DFT results

With PBEsol, we obtain for NbP in I41md (at 6 GPa) a change in cell volume of -2.809 %.
Calculations on HfTi4Te10 in P-3m1 with r2SCAN+D4 yield a ρ of 6.42 g/cm^3, a decomposition energy (negative if stable) of 7 meV per atom and a N(EF) of 0.37 per eV per atom.
With PBE, we obtain for Ge2NiPt in #31 a D(E) averaged from about 0.4 eV below to about 0.4 eV above EF of 0.313 states/eV per atom.
With r²SCAN, we obtain for Al3Ho2Ni in #166 an enthalpy of formation of -0.6 eV atom⁻¹.
Calculations on Cu4KNaTe4 in #194 with r²SCAN yield a magnetic moment per atom of 0.0 μ_B/atom.
With r2SCAN+rVV10, we obtain for BaCu4Ga2Sr in #166 a transport spin polarisation Pt (negative for minority spin) of 0.0 %, an rms group velocity of electrons at the Fermi energy of 7.59 10⁵ m/s, a lowest plasma frequency ωp along any direction of 2.16 eV, a ρλ product of 14.5 10⁻¹⁶ Ω m², a (ρλ)_min (best transport axis) of 10.5 10⁻¹⁶ Ω m² and a ρλ along the worst axis of 56.9 10⁻¹⁶ Ω m².
Calculations on F6LuNaTl2 in #225 with r²SCAN yield an enthalpy of formation of -3.1 eV atom⁻¹.
With r²SCAN, we obtain for AsMn2NaS in #109 a ρ of 3.74 g/cm^3, a decomposition energy (negative if stable) of 5 meV per atom and an E_coh of 3.52 eV atom⁻¹.